Calculated properties

r2SCAN gives Pd4CaAs2 in Cmmm a ΔHf of -0.66 eV per atom.